Computed values

DFT-PBEsol gives indium bismuthide (P4/nmm, no. 129) a unit-cell edge length a of 4.897 Å, a c of 4.871 Å, a calculated density of 9.207 g/cm³, a mean distance to the closest neighbouring atom of 3.131 Å and an average nearest-neighbor distance around Bi (CN = 4) of 3.131 Å. When it is measured, a = 5 Å (tetragonal PbO (B10) type, X-ray diffraction).
DFT-r2SCAN gives the Pd-Sn compound Pd5Sn (C2/m, no. 12) a unit-cell edge length a of 8.688 Å, a cell parameter along the b axis of 4.041 Å, a c of 5.573 Å, a calculated density of 11.54 g/cm³, a mean distance to the closest neighbouring atom of 2.773 Å and a ∠(a, c) of the conventional cell of 106.7 degrees.
DFT-r2SCAN gives the Sc-Co-Ga compound Sc2Co9Ga (P4/mmm, no. 123) a unit-cell edge length a of 3.685 Å, a c of 10.95 Å, a calculated density of 7.705 g/cm³ and a mean distance to the closest neighbouring atom of 2.551 Å.
DFT-r2SCAN gives nickel aluminum germanide (Ni7AlGe2) (I4/mmm, no. 139) (+1.5% biaxial strain in the (001) plane) a unit-cell edge length a of 3.743 Å, a c of 17.66 Å, a calculated density of 7.826 g/cm³, a mean distance to the closest neighbouring atom of 2.360 Å, a shortest center-to-vertex distance in the Al coordination polyhedron of 2.476 Å and a maximum first-shell Al–neighbour separation r_max of 2.646 Å.
DFT-r2SCAN predicts that gallium aluminum arsenide (Ga2AlAs3) (F222, no. 22) has a unit-cell edge length a of 2.967 Å, a cell parameter along the b axis of 7.069 Å, a c of 21.33 Å, a calculated density of 5.808 g/cm³, a mean distance to the closest neighbouring atom of 2.590 Å and an average nearest-neighbor distance around As (CN = 6) of 2.732 Å.
RPBE gives carobbiite (potassium fluoride) a unit-cell edge length a of 5.583 Å. Measurements on it find a = 5.35 Å (single crystal).
HSE06+D3 gives rock-salt LiCl (Fm-3m) a unit-cell edge length a of 4.996 Å. In the lab, it shows a = 5.13 Å (rock-salt (B1), 298 K).
vdW-DF2 predicts that LuNi (Pnma) has a unit-cell edge length a of 7.016 Å, a cell parameter along the b axis of 4.198 Å and a c of 5.427 Å.